Calculated properties

Q: What does DFT (PBEsol) give for Zn4CdSe3Te2 in Cm (remark: doubtful)?
A: The hole conductivity effective mass (directional harmonic mean) is 0.189 m_e.

Task: estimate the SevenNet-0 (machine-learned potential) result for Cu3Au-type Cu3Pt.
Answer: frequency of the lowest Γ-point optical mode (negative values denote imaginary frequencies) 113.1 cm-1

Q: What does r2SCAN meta-GGA give for SrPd(SO4)2 in R-3?
A: The electron mass m* in the basal (ab) plane is 16 m_e.

Q: What does r2SCAN meta-GGA give for Li3Ni4Al2 in P-3m1?
A: The net magnetic moment μ is 0.00 Bohr magnetons per atom.